Simulation summary

## Co10SnB3 (space group Fm-3m)
r²SCAN results
cell volume V (Z = 8): 1145 Å³
volume per atom: 10.22 Å³

## MgHg2S3 (space group Cc)
r²SCAN+rVV10 results
volume of the conventional unit cell: 587.3 Å³
number of atoms in the cell: 24

## MnHfSi (space group P63/mmc)
WC results
remark: doubtful
cell volume V (Z = 2): 87.58 Å³

## Ni2ScNbO6 (space group Pc)
r²SCAN+U results
unit cell volume (Z = 2): 209.0 Å³
volume per atom: 10.45 Å³

## CoRuO4 (space group I41md)
r²SCAN results
cell volume: 227.5 Å³
number of formula units Z: 4

## ScPtGa (space group P63/mmc)
r²SCAN results
volume of the conventional unit cell (6 atoms): 102.1 Å³

## Hf2MoPb (space group P4/mmm)
r²SCAN results
unit cell volume (Z = 1): 81.26 Å³
volume per atom: 20.31 Å³

## CuMnSe2 (space group I-42d)
r²SCAN results
volume of the conventional unit cell: 355.0 Å³
number of formula units Z: 4

## SiSSe (space group P3m1)
PET-MAD-S 1.6+D3(BJ) (machine-learned potential) results
unit cell volume (3 atoms): 58.74 Å³

## MgHg3S2Te2 (space group Amm2)
r²SCAN results
unit cell volume (16 atoms): 477.9 Å³

## ReIr3 (space group P63/mmc)
r²SCAN results
cell volume V (Z = 2): 114.5 Å³

## Pt2GeSi (space group Pmc2_1)
r²SCAN results
unit cell volume: 252.1 Å³
number of atoms in the cell: 16